When Co₄Mn₃Ge₆ in #35 is calculated with r2SCAN+DMFT at 600 K with a fixed double counting, paramagnetic, from the conductivity under 0.5 eV, the plasma energy ħω_p from σ_1(ω) below 0.5 eV in dynamical mean-field theory is 3.74 eV.